Calculated properties

- tetragonal La₂IrPd₃Ga₄ [P-4m2], neutral antisite Pd on the La sublattice, 30-atom cell, from the pure elements: HSE (remark: doubtful: it includes the strain energy of another functional's geometry) ΔEf 2.7 eV
- rhombohedral Ga₂AlBAs₄ [R3m], neutral Al vacancy defect, 72-atom cell, from the pure elements: PBEsol+D3(BJ) (remark: doubtful: it includes the strain energy of another functional's geometry) ΔEf 2.7 eV